DFT results

We ran r²SCAN+rVV10 on C8H24Ge4MnN2S10 in I-4 and found that its magnetization M is 0.00 μ_B/atom.